Computed values

molybdenum manganese carbide (MoMn2C) (No. 63) / PBEsol / density: 9.02 g/cm³ / energy above competing phases: 77 meV/atom / states at Fermi level: 1.03 per eV per atom
intermetallic TiAg, slab cut parallel to the (101) plane, thickness: approx. 14 Å / r2SCAN / density of states within about 0.2 eV of the Fermi level: 0.667 states/eV per atom
intermetallic Ni5Ga (No. 65) / r2SCAN / field gradient Vzz (Ga): -0.36 ×10²¹ V/m² / field gradient's asymmetry (Ga): 0.73 / quadrupole coupling size (Ga): 1.49 MHz / highest NQR line (Ga): 0.809 MHz
chromium bromide (CrBr3) (No. 148), (10-17) facet, terminated by Br over Br, Br, Cr, Br and Cr / r2SCAN+U+rVV10 / moment within spheres of topmost atoms (Cr): 2.80 μB
Li2KSiF8 (No. 2) / r2SCAN / magnetisation: 0.079 T
thallium calcium chloride (Tl2Ca3Cl8) (No. 12) / r2SCAN+rVV10 / volume: 31.6 Å³ per atom
In5As2Sb3 (No. 160) / r2SCAN / volume: 32.5 Å³ per atom
intermetallic LaCoZnGa2 (No. 119) / HSE06 / lowest optical phonon at the zone centre (negative if imaginary): 86.45 cm⁻¹